Simulation summary

KBePO4 (Pna21), O vacancy, site 4a at 0.01 0.59 0.01, in the growth that favours it most
functional: r2SCAN with HSE06 band edges
remark: further charges may be stable; From another starting structure this defect rearranged the whole cell, so a lower form exists, its energies are upper limits, and its levels may be wrong
formation energy with Fermi level at valence band top (charge +2): -3.31 eV
formation energy with Fermi level at valence band top (charge +1): -1.57 eV
formation energy with Fermi level at valence band top (charge 0): 1.26 eV

MgAl<sub>2</sub>SiN<sub>4</sub> (I-42m, #121), phosphorus-on-silicon substitution (PSi), growth conditions most conducive to defect formation
functional: r2SCAN with HSE06 band edges
formation energy with Fermi level at valence band top (charge +1): -3.03 eV
formation energy with Fermi level at valence band top (charge 0): 1.37 eV

Ca<sub>3</sub>Al<sub>2</sub>O<sub>6</sub> (I4/mmm, #139), calcium self-interstitial (Ca<sub>i</sub>), growth conditions most conducive to defect formation
functional: r2SCAN with HSE06 band edges
remark: further charges may be stable
formation energy with Fermi level at valence band top (charge 0): 5.59 eV

CaAl<sub>2</sub>Te<sub>4</sub> (P4/nbm, #125), tellurium on the aluminum site (TeAl), 2d (0.75, 0.25, 0.5), growth limit minimizing the defect's ΔH<sub>f</sub>
functional: r2SCAN+rVV10 with HSE06 band edges
formation energy with Fermi level at valence band top (charge +3): 1.51 eV
formation energy with Fermi level at valence band top (charge +1): 0.78 eV
formation energy with Fermi level at valence band top (charge 0): 1.77 eV
formation energy with Fermi level at valence band top (charge -1): 3.16 eV
formation energy with Fermi level at valence band top (charge -2): 5.25 eV
formation energy with Fermi level at valence band top (charge -3): 6.94 eV

TiGeTe<sub>6</sub> (C2/m, #12), interstitial hydrogen (H<sub>i</sub>), growth conditions most conducive to defect formation
functional: r2SCAN+rVV10 with HSE06 band edges
formation energy with Fermi level at valence band top (charge +1): 1.28 eV
formation energy with Fermi level at valence band top (charge 0): 1.82 eV
formation energy with Fermi level at valence band top (charge -1): 2.08 eV

Y<sub>2</sub>S<sub>3</sub> (Pnma, #62), lanthanum-on-yttrium substitution (LaY), growth environment most conducive to this defect, lattice site 4c (0.19, 0.25, 0.5)
functional: r2SCAN with HSE06 band edges
remark: further charges may be stable
formation energy with Fermi level at valence band top (charge 0): 0.39 eV

GaAl<sub>7</sub>O<sub>12</sub> (R-3, #148), gallium on the aluminum site (GaAl), 18f site at (0.0, 0.5, 0.15), most favorable growth conditions for the defect
functional: r2SCAN with HSE06 band edges
remark: further charges may be stable
formation energy with Fermi level at valence band top (charge 0): 0.22 eV

antifluorite Mg<sub>2</sub>C, nickel-on-magnesium substitution (NiMg), growth conditions most conducive to defect formation
functional: r2SCAN with HSE06 band edges
remark: further charges may be stable
formation energy with Fermi level at valence band top (charge +4): 1.58 eV
formation energy with Fermi level at valence band top (charge +3): 0.95 eV
formation energy with Fermi level at valence band top (charge +2): 1.05 eV
formation energy with Fermi level at valence band top (charge +1): 1.57 eV
formation energy with Fermi level at valence band top (charge 0): 2.05 eV
formation energy with Fermi level at valence band top (charge -1): 2.74 eV

HgCdS<sub>2</sub> (Pmn2<sub>1</sub>, #31), cadmium on the mercury site (CdHg), growth conditions most conducive to defect formation
functional: r2SCAN+rVV10 with HSE06 band edges
formation energy with Fermi level at valence band top (charge +2): 0.41 eV
formation energy with Fermi level at valence band top (charge 0): -0.09 eV

CdGaAsS (R3m, #160), lithium-on-cadmium substitution (LiCd), growth conditions most conducive to defect formation
functional: r2SCAN with HSE06 band edges
remark: further charges may be stable
formation energy with Fermi level at valence band top (charge 0): 0.95 eV
formation energy with Fermi level at valence band top (charge -1): 1.17 eV

TiSn<sub>3</sub>O<sub>8</sub> (Immm, #71), oxygen vacancy (VO), Wyckoff 8m, x = 0.24, y = 0, z = 0.19, optimal growth conditions for forming this defect
functional: r2SCAN with HSE06 band edges
remark: further charges may be stable
formation energy with Fermi level at valence band top (charge +2): -3.39 eV
formation energy with Fermi level at valence band top (charge +1): -0.66 eV
formation energy with Fermi level at valence band top (charge 0): 1.71 eV

K<sub>2</sub>LiInAs<sub>2</sub> (Cmce, #64), lithium on the potassium site (LiK), 8f site at (0, 0.17, 0.73), most favorable growth conditions for the defect
functional: r2SCAN+rVV10 with HSE06 band edges
formation energy with Fermi level at valence band top (charge +2): 1.23 eV
formation energy with Fermi level at valence band top (charge 0): 0.33 eV

MgCN<sub>2</sub> (R-3m, #166), interstitial hydrogen (H<sub>i</sub>), growth conditions most conducive to defect formation
functional: r2SCAN with HSE06 band edges
formation energy with Fermi level at valence band top (charge +1): 0.10 eV
formation energy with Fermi level at valence band top (charge 0): 3.05 eV
formation energy with Fermi level at valence band top (charge -1): 5.15 eV

SrCaZnP2 (Cmc21), Ca vacancy, in the growth that favours it most
functional: r2SCAN with HSE06 band edges
formation energy with Fermi level at valence band top (charge +2): 2.83 eV
formation energy with Fermi level at valence band top (charge 0): 2.81 eV
formation energy with Fermi level at valence band top (charge -1): 2.83 eV
formation energy with Fermi level at valence band top (charge -2): 2.91 eV

ZnTe, indium-on-zinc substitution (InZn), growth conditions most conducive to defect formation
functional: r2SCAN+rVV10 with HSE06 band edges
formation energy with Fermi level at valence band top (charge +1): -0.61 eV
formation energy with Fermi level at valence band top (charge -1): 3.15 eV

BaZn<sub>3</sub>Sn<sub>4</sub>O<sub>12</sub> (Im-3, #204), aluminum-on-zinc substitution (AlZn), growth conditions most conducive to defect formation
functional: r2SCAN with HSE06 band edges
remark: further charges may be stable
formation energy with Fermi level at valence band top (charge +1): -1.68 eV
formation energy with Fermi level at valence band top (charge 0): 1.27 eV

rhombohedral AgBiSe<sub>2</sub> (R-3m, #166), selenium on the bismuth site (SeBi), growth conditions most conducive to defect formation
functional: r2SCAN with HSE06 band edges
formation energy with Fermi level at valence band top (charge +1): 0.81 eV
formation energy with Fermi level at valence band top (charge 0): 1.38 eV
formation energy with Fermi level at valence band top (charge -1): 1.43 eV

wurtzite CdTe (P63mc), interstitial H, in the growth that favours it most
functional: r2SCAN+rVV10 with HSE06 band edges
formation energy with Fermi level at valence band top (charge +1): 1.11 eV
formation energy with Fermi level at valence band top (charge -1): 3.26 eV

Bi<sub>14</sub>O<sub>16</sub>(SeO<sub>4</sub>)<sub>5</sub> (C2, #5), interstitial lithium (Li<sub>i</sub>), equilibrated with the crystal's decomposition phases
functional: r2SCAN with HSE06 band edges
remark: further charges may be stable
formation energy with Fermi level at valence band top (charge +1): -0.39 eV

Na<sub>5</sub>Nd<sub>4</sub>Si<sub>4</sub>O<sub>16</sub>F (I-4, #82), sulfur-on-fluorine substitution (SF), growth conditions most conducive to defect formation
functional: r2SCAN with HSE06 band edges
remark: further charges may be stable
formation energy with Fermi level at valence band top (charge +3): -2.83 eV
formation energy with Fermi level at valence band top (charge +2): -1.13 eV
formation energy with Fermi level at valence band top (charge 0): 2.55 eV
formation energy with Fermi level at valence band top (charge -1): 4.82 eV

GaAlP<sub>2</sub> (R3m, #160), aluminum self-interstitial (Al<sub>i</sub>), growth conditions most conducive to defect formation
functional: r2SCAN with HSE06 band edges
remark: further charges may be stable
formation energy with Fermi level at valence band top (charge +3): 0.38 eV
formation energy with Fermi level at valence band top (charge +2): 1.37 eV

spinel Y<sub>2</sub>MgS<sub>4</sub>, magnesium vacancy (VMg), growth conditions most conducive to defect formation
functional: r2SCAN with HSE06 band edges
formation energy with Fermi level at valence band top (charge +3): 0.84 eV
formation energy with Fermi level at valence band top (charge +2): 1.14 eV
formation energy with Fermi level at valence band top (charge -2): 4.38 eV

orthorhombic BiTaO<sub>4</sub>, tantalum vacancy (VTa), growth conditions most conducive to defect formation
functional: r2SCAN with HSE06 band edges
formation energy with Fermi level at valence band top (charge +2): 4.29 eV
formation energy with Fermi level at valence band top (charge 0): 6.90 eV
formation energy with Fermi level at valence band top (charge -1): 8.40 eV
formation energy with Fermi level at valence band top (charge -2): 9.59 eV
formation energy with Fermi level at valence band top (charge -3): 11.24 eV

Y<sub>2</sub>SiO<sub>5</sub> (P2<sub>1</sub>/c, #14), yttrium vacancy (VY), crystallographic site 4e at (0.03, 0.13, 0.23), synthesis conditions most favoring the defect
functional: r2SCAN with HSE06 band edges
formation energy with Fermi level at valence band top (charge +2): 3.34 eV
formation energy with Fermi level at valence band top (charge +1): 4.28 eV
formation energy with Fermi level at valence band top (charge 0): 5.34 eV
formation energy with Fermi level at valence band top (charge -2): 8.31 eV
formation energy with Fermi level at valence band top (charge -3): 10.48 eV